{"compound": "La6RuBi2", "space_group": "P-62m, no. 189", "method": "r2SCAN+rVV10", "field gradient Vzz (Ru) [×10²¹ V/m²]": 7.67, "field gradient's asymmetry (Ru)": 0.48, "quadrupole coupling size (Ru) [MHz]": 85.3, "highest NQR line (Ru) [MHz]": 24.6, "field gradient Vzz (Bi) [×10²¹ V/m²]": -4.79, "field gradient's asymmetry (Bi)": 0.91}